Calculated properties

DFT (r2SCAN) run on rhombohedral MgAl2SnO6 (R3) finished: strongest infrared line wavenumber = 539 cm-1, intensity of the strongest IR band = 1717 km/mol, IR intensity summed over all modes = 7518 km/mol, highest LO frequency of the IR-active modes = 794 cm-1
r²SCAN and HSE06 run on rhombohedral Sr3IrO6 (R-3) finished: strongest infrared line wavenumber = 533 cm-1, intensity of the strongest IR band = 2504 km/mol, IR intensity summed over all modes = 8532 km/mol, highest LO frequency of the IR-active modes = 678 cm-1
DFT (r2SCAN) run on monoclinic BaSi(PO4)2 (C2/m) finished: strongest infrared line wavenumber = 1000 cm-1, intensity of the strongest IR band = 1876 km/mol, IR intensity summed over all modes = 9863 km/mol, highest LO frequency of the IR-active modes = 1264 cm-1
r²SCAN and HSE06 run on trigonal SrRhTeO6 (P-31c) finished: strongest infrared line wavenumber = 473 cm-1, intensity of the strongest IR band = 2946 km/mol, IR intensity summed over all modes = 5374 km/mol, highest LO frequency of the IR-active modes = 695 cm-1